First-principles data

When antiferroelectric potassium cyanide is calculated with r²SCAN, the B/G is 2.88, the longitudinal speed of sound is 4.01 km s⁻¹, the transverse speed of sound is 1.95 km s⁻¹, the average speed of sound is 2.19 km s⁻¹, the Debye characteristic temperature is 231 K and the glass limit of κ$_{lat}$ is 0.55 W/mK. When KCN (NaCl type, Fm-3m) is measured, the Debye temperature is 123 K (from elastic constants).
We ran r²SCAN on TlBa$_{2}$LaCu$_{2}$O$_{7}$ in Pmm2 and found that its B/G is 2.05, its longitudinal speed of sound is 4.98 km s⁻¹, its transverse speed of sound is 2.71 km s⁻¹, its average speed of sound is 3.02 km s⁻¹, its Debye characteristic temperature is 365 K and its glass limit of κ$_{lat}$ is 0.95 W/mK.
We ran r²SCAN on NdMn2Ge2 in I4/mmm (remark: metallic, and in good metals electrons carry most of the heat) and found that its B/G is 1.49, its longitudinal speed of sound is 4.74 km s⁻¹, its transverse speed of sound is 2.82 km s⁻¹, its average speed of sound is 3.13 km s⁻¹, its Debye characteristic temperature is 349 K and its glass limit of κ$_{lat}$ is 0.81 W/mK.
When CuMg$_{14}$NiO$_{16}$ in Pmmm is calculated with r2SCAN+U, the B/G is 1.35, the longitudinal speed of sound is 9.16 km s⁻¹, the transverse speed of sound is 5.59 km s⁻¹, the average speed of sound is 6.18 km s⁻¹, the Debye characteristic temperature is 875 K and the glass limit of κ$_{lat}$ is 2.6 W/mK.
We ran r²SCAN on ordered Mg$_{0.5}$Zn$_{0.5}$S in Pna2$_{1}$ and found that its B/G is 2.61, its longitudinal speed of sound is 5.84 km s⁻¹, its transverse speed of sound is 2.94 km s⁻¹, its average speed of sound is 3.30 km s⁻¹, its Debye characteristic temperature is 355 K and its glass limit of κ$_{lat}$ is 0.85 W/mK.
We ran r²SCAN on UNa<sub>2</sub>F<sub>8</sub> in I4/mmm, no. 139 and found that its B/G is 2.31, its longitudinal speed of sound is 3.12 km s⁻¹, its transverse speed of sound is 1.63 km s⁻¹, its average speed of sound is 1.83 km s⁻¹, its Debye characteristic temperature is 224 K and its glass limit of κ$_{lat}$ is 0.60 W/mK.
When CoPtIrO6 in P-31c is calculated with r2SCAN+U, the B/G is 2.30, the longitudinal speed of sound is 4.99 km s⁻¹, the transverse speed of sound is 2.62 km s⁻¹, the average speed of sound is 2.93 km s⁻¹, the Debye characteristic temperature is 393 K and the glass limit of κ$_{lat}$ is 1.2 W/mK.
When frohbergite (iron ditelluride) is calculated with r²SCAN, the B/G is 1.22, the longitudinal speed of sound is 5.01 km s⁻¹, the transverse speed of sound is 3.14 km s⁻¹, the average speed of sound is 3.46 km s⁻¹, the Debye characteristic temperature is 372 K and the glass limit of κ$_{lat}$ is 0.82 W/mK.
We ran r²SCAN on TmNbO4 in C2/c and found that its B/G is 2.45, its longitudinal speed of sound is 5.77 km s⁻¹, its transverse speed of sound is 2.97 km s⁻¹, its average speed of sound is 3.32 km s⁻¹, its Debye characteristic temperature is 434 K and its glass limit of κ$_{lat}$ is 1.3 W/mK.
We ran r2SCAN+rVV10 on C6H6As2Cl4N2 in P-1 and found that its B/G is 2.09, its longitudinal speed of sound is 2.80 km s⁻¹, its transverse speed of sound is 1.51 km s⁻¹, its average speed of sound is 1.69 km s⁻¹, its Debye characteristic temperature is 206 K and its glass limit of κ$_{lat}$ is 0.54 W/mK.
When ZnIn$_{2}$Se$_{2}$S$_{2}$ in P1 is calculated with r2SCAN+rVV10, the B/G is 1.95, the longitudinal speed of sound is 3.73 km s⁻¹, the transverse speed of sound is 2.06 km s⁻¹, the average speed of sound is 2.29 km s⁻¹, the Debye characteristic temperature is 233 K and the glass limit of κ$_{lat}$ is 0.51 W/mK.
We ran r2SCAN+rVV10 on KZnInCl$_{4}$ in P2$_{1}$/m and found that its B/G is 3.49, its longitudinal speed of sound is 2.72 km s⁻¹, its transverse speed of sound is 1.24 km s⁻¹, its average speed of sound is 1.40 km s⁻¹, its Debye characteristic temperature is 138 K and its glass limit of κ$_{lat}$ is 0.32 W/mK.
When Pd$_{2}$Ag$_{3}$Au$_{6}$ in C2/m is calculated with r²SCAN (remark: metallic, and in good metals electrons carry most of the heat), the B/G is 4.72, the longitudinal speed of sound is 3.46 km s⁻¹, the transverse speed of sound is 1.41 km s⁻¹, the average speed of sound is 1.59 km s⁻¹, the Debye characteristic temperature is 185 K and the glass limit of κ$_{lat}$ is 0.53 W/mK.
We ran r²SCAN on SrRuSi2 in P21/m (remark: metallic, and in good metals electrons carry most of the heat) and found that its B/G is 1.80, its longitudinal speed of sound is 5.91 km s⁻¹, its transverse speed of sound is 3.34 km s⁻¹, its average speed of sound is 3.71 km s⁻¹, its Debye characteristic temperature is 412 K and its glass limit of κ$_{lat}$ is 0.97 W/mK.
We ran r²SCAN on Rh9Ir2Cu in P4/mmm (remark: metallic, and in good metals electrons carry most of the heat) and found that its B/G is 1.88, its longitudinal speed of sound is 5.90 km s⁻¹, its transverse speed of sound is 3.29 km s⁻¹, its average speed of sound is 3.67 km s⁻¹, its Debye characteristic temperature is 457 K and its glass limit of κ$_{lat}$ is 1.2 W/mK.
We ran r²SCAN on CsTl$_{3}$(SeO$_{3}$)$_{2}$ in P$\bar{3}$ and found that its B/G is 4.16, its longitudinal speed of sound is 2.36 km s⁻¹, its transverse speed of sound is 1.01 km s⁻¹, its average speed of sound is 1.14 km s⁻¹, its Debye characteristic temperature is 122 K and its glass limit of κ$_{lat}$ is 0.31 W/mK.
We ran r²SCAN on YbP5 in P21 and found that its B/G is 1.41, its longitudinal speed of sound is 4.88 km s⁻¹, its transverse speed of sound is 2.94 km s⁻¹, its average speed of sound is 3.26 km s⁻¹, its Debye characteristic temperature is 357 K and its glass limit of κ$_{lat}$ is 0.81 W/mK.
We ran r²SCAN on Ca$_{2}$CuNiN$_{2}$ in Pmmm (remark: metallic, and in good metals electrons carry most of the heat) and found that its B/G is 1.94, its longitudinal speed of sound is 6.56 km s⁻¹, its transverse speed of sound is 3.62 km s⁻¹, its average speed of sound is 4.04 km s⁻¹, its Debye characteristic temperature is 489 K and its glass limit of κ$_{lat}$ is 1.3 W/mK.
When ordered Mg$_{0.25}$Zn$_{0.75}$O in Pmn2$_{1}$ is calculated with r²SCAN, the B/G is 3.26, the longitudinal speed of sound is 6.35 km s⁻¹, the transverse speed of sound is 2.96 km s⁻¹, the average speed of sound is 3.33 km s⁻¹, the Debye characteristic temperature is 436 K and the glass limit of κ$_{lat}$ is 1.3 W/mK.
When Zn3MnS4 in P3m1 is calculated with r²SCAN, the B/G is 2.47, the longitudinal speed of sound is 5.35 km s⁻¹, the transverse speed of sound is 2.74 km s⁻¹, the average speed of sound is 3.07 km s⁻¹, the Debye characteristic temperature is 337 K and the glass limit of κ$_{lat}$ is 0.82 W/mK.
When Y8CSe3S4 in R-3m is calculated with r²SCAN (remark: metallic, and in good metals electrons carry most of the heat), the B/G is 1.60, the longitudinal speed of sound is 5.67 km s⁻¹, the transverse speed of sound is 3.31 km s⁻¹, the average speed of sound is 3.67 km s⁻¹, the Debye characteristic temperature is 392 K and the glass limit of κ$_{lat}$ is 0.88 W/mK.
We ran r2SCAN+U+rVV10 on InCrSnF6 in P3m1 and found that its B/G is 1.83, its longitudinal speed of sound is 3.00 km s⁻¹, its transverse speed of sound is 1.69 km s⁻¹, its average speed of sound is 1.87 km s⁻¹, its Debye characteristic temperature is 224 K and its glass limit of κ$_{lat}$ is 0.57 W/mK.
We ran r²SCAN on Pt$_{2}$ZnAl in I4/mmm (remark: metallic, and in good metals electrons carry most of the heat) and found that its B/G is 2.58, its longitudinal speed of sound is 4.70 km s⁻¹, its transverse speed of sound is 2.38 km s⁻¹, its average speed of sound is 2.66 km s⁻¹, its Debye characteristic temperature is 327 K and its glass limit of κ$_{lat}$ is 0.90 W/mK.
When La$_{4}$Ga$_{3}$Ge in Pmm2 is calculated with r²SCAN (remark: metallic, and in good metals electrons carry most of the heat), the B/G is 1.68, the longitudinal speed of sound is 3.90 km s⁻¹, the transverse speed of sound is 2.24 km s⁻¹, the average speed of sound is 2.49 km s⁻¹, the Debye characteristic temperature is 245 K and the glass limit of κ$_{lat}$ is 0.51 W/mK.